## VK2Cs3F9 (space group C2/m)
r2SCAN+U results
volume of the conventional unit cell: 607.8 Å³
number of formula units Z: 2
volume per atom: 20.26 Å³